Calculated properties

NiHf (P21/m)
functional: DFT (PBEsol)
unit cell volume (4 atoms): 62.86 Å³
volume per atom: 15.71 Å³

beta-Nb₂N
functional: SevenNet-0 (machine-learned potential)
cell volume V: 124.0 Å³
number of atoms in the cell: 9

rhombohedral AgInS₂ (R3̄m, No. 166)
functional: PET-OMat-S (machine-learned potential)
volume of the unit cell (hexagonal axes, Z = 3): 243.8 Å³

rhombohedral Ni₃Se₂ (R32, No. 155)
functional: N12
volume of the conventional unit cell (hexagonal axes): 217.8 Å³
number of formula units Z: 3
volume per atom: 14.52 Å³

tetragonal LuNi₄As₂ (P4₂/mnm, No. 136)
functional: DFT (r2SCAN)
cell volume: 189.4 Å³
number of formula units Z: 2

orthorhombic Ba₃In₂Ge₂ (Immm, No. 71)
functional: PET-MAD-S 1.6 (machine-learned potential)
volume of the unit cell (14 atoms): 479.6 Å³

trigonal Cu₂TiN₂ (P3̄m1, No. 164)
functional: r2SCAN+SOC
volume of the conventional unit cell (Z = 1): 50.57 Å³
volume per atom: 10.11 Å³

hexagonal NaH (P6₃/mmc, No. 194)
functional: DFT (r2SCAN)
volume of the conventional unit cell (4 atoms): 55.60 Å³